Calculated properties

DFT (PBEsol) run on Pt4 Ti1 (I4/m, no. 87) finished: unit cell volume (10 atoms) = 149.5 Å³
rev-vdW-DF2 run on 2H-tungsten diselenide finished: unit cell volume = 123.8 Å³, number of formula units Z = 2
HISS run on N1 Nd3 Sr1 (Pm-3m, no. 221) (remark: doubtful: the cells may be in different spin or electronic states, so their differences needn't come from the stated change) finished: unit cell volume (Z = 1) = 145.2 Å³, volume per atom = 29.03 Å³
r2SCAN+D3(BJ) run on As1 B2 Nb1 Ta2 (Amm2, no. 38) finished: unit cell volume (12 atoms) = 170.4 Å³, volume per atom = 14.20 Å³
DFT (PBEsol) run on Pd7Pb8 (P2/m) finished: unit cell volume (Z = 1) = 323.3 Å³
r2SCAN+U run on Co1 Cu2 O5 Si1 (C2/m, no. 12) finished: unit cell volume = 411.1 Å³, number of atoms in the cell = 36
DFT (PBEsol) run on Na3VO4 (sodium orthovanadate) (I-42m, no. 121) finished: unit cell volume = 238.7 Å³, number of formula units Z = 2
DFT (r2SCAN) run on LaSbAs2O8 (I-4) finished: unit cell volume (Z = 2) = 305.7 Å³
N12 run on Ag2 Cd1 S1 Sn1 Te3 (Cm, no. 8) finished: unit cell volume = 492.3 Å³, number of formula units Z = 2
SevenNet-l3i5+D3(BJ) (machine-learned potential) run on Al4 S2 Se1 Te1 (P3m1, no. 156) finished: unit cell volume = 198.6 Å³, number of formula units Z = 1
DFT (PBE) run on pyrochlore KOs2O6 finished: unit cell volume (Z = 8) = 1057 Å³
r2SCAN+U run on FeW3(PO4)6 (P1) finished: unit cell volume = 467.2 Å³, number of formula units Z = 1, volume per atom = 13.74 Å³